DFT results

With r²SCAN, we obtain for intermetallic Ni4PtIn (space group No. 216) a sizes of spin moments (with spin-orbit coupling, Ni) of 0.49 μB and a net spin moment (with spin-orbit coupling) of 1.85 μB per formula unit. With r2SCAN+rVV10, we obtain for the cesium potassium cadmium chloride Cs3K3CdCl8 (space group No. 166) a field gradient Vzz (Cs) of -10.4 ×10²¹ V/m², a field gradient's asymmetry (Cs) of 0.34, a quadrupole coupling size (Cs) of 0.866 MHz, a highest NQR line (Cs) of 0.183 MHz, a field gradient Vzz (K) of 1.50 ×10²¹ V/m² and a field gradient's asymmetry (K) of 0.39. With r²SCAN, we obtain for the calcium nickel boride CaNi2B2 (space group No. 15) a mean Bader basin volume (Ca) of 12.3 Å³, a mean Bader basin volume (Ni) of 13.8 Å³ and a mean Bader basin volume (B) of 10.3 Å³. With HSE06+SOC, we obtain for GaAs0.375P0.25Sb0.375/Ge, strained to Ge (110) a hole barrier from the first layer into the second of -0.173 eV, a calculated first layer's gap of 1.072 eV and a calculated second layer's gap of 0.716 eV. Calculations on Nb3V8Sb (space group P3m1) with r²SCAN yield a colour CIELAB (L*) of 82, a colour CIELAB (a*) of 0.00, a colour CIELAB (b*) of 1 and a colour CIELAB (C*) of 1. Calculations on intermetallic Ta6NiAl2 (space group No. 189) with r²SCAN yield an electrons per atom (filled shells, Ta 5d) of 4.0, a band centre from the Fermi level (filled shells, Ta 5d) of -2.13 eV, an electrons per atom (filled shells, Ni 3d) of 8.6, a band centre from the Fermi level (filled shells, Ni 3d) of -3.17 eV, an electrons per atom (filled shells, Al 3p) of 2.4 and a band centre from the Fermi level (filled shells, Al 3p) of -2.86 eV. Calculations on the sodium copper palladium chloride NaCu2PdCl6 (space group No. 148) with HSE yield a calculated gap of one spin of 2.24 eV. Calculations on the Be2SiO4(110) surface (space group No. 122) with r²SCAN yield a surface ionization energy of 8.9 eV. Calculations on the cesium lead plutonium bromide CsPb2PuBr8 (space group No. 10) with HSE yield a calculated band gap of 3.3 eV. With r²SCAN, we obtain for the (001) facet of indium vanadium oxide InV2O5 (space group No. 63) (terminated by half a layer of InO over O) a tensile surface stress averaged over directions of 2.9 N/m. Calculations on the (10-13) facet of lanthanum nickel phosphide LaNiP (space group No. 194) (nonmagnetic calculation) with r²SCAN yield a surface energy of 1.3 J/m2. Calculations on the iron hafnium selenide Fe2HfSe4 (space group No. 2) with r2SCAN+rVV10 yield a density of 6.25 g/cm³, an energy above competing phases of 16 meV/atom and a cohesive energy of 4.77 eV/atom.